Computed values

Compound & Space group & Case & Functional & Remark & Surface energy γ [J/m²] \\
\hline
NaOsSiO5 & C2/c & (20-1) surface & r²SCAN & - & 1.46 \\
(100)-oriented Cs2Se4TlV surface & I-42m & t_film = 4.2 Å & r²SCAN+D3(BJ) & - & 0.28 \\
Ba2Mn2BeAs2Te2 & P-4m2 & (116) surface & r²SCAN+rVV10 & - & 0.71 \\
Sr2AuO3 & C2/m & (11-2) surface & r²SCAN+rVV10 & - & 0.63 \\
(11-20)-oriented GaInTe surface & P3m1 & t_film = 6.2 Å & LDA & doubtful: it includes the strain energy of another functional's geometry & 0.41 \\
(213)-oriented LiPd2Tl surface & I4/mmm & - & r²SCAN & - & 1.02 \\
(001)-oriented B3TaTi surface & Cmcm & t_film = 9.2 Å & MACE-MPA-0 (machine-learned potential) & - & 3.56 \\
Zr4Sb3 & I-43d & (110) surface & r²SCAN & - & 1.29 \\
(211)-oriented cubic Laves phase GdNi2 surface & - & - & r²SCAN & - & 1.61 \\
(001)-oriented BeCs2O2 surface & P21/c & - & r²SCAN & - & 0.19 \\
La3PAs2 & Immm & (001) surface, 12.9 Å film & PBEsol & - & 1.18 \\
(210)-oriented Ba2O6TaTl surface & Fm-3m & - & r²SCAN & - & 1.13 \\
(100)-oriented CaNiSi3 surface & I4mm & t_film = 6.1 Å & PBEsol & - & 1.19 \\
Zr5Si2Sb2 & Cmce & (100) surface & r²SCAN & - & 0.80 \\
Sc5Hf5Ge6 & Amm2 & (211) surface & r²SCAN & - & 1.54 \\
(001)-oriented O5Sr2Zn3 surface & Immm & - & r²SCAN & - & 1.04 \\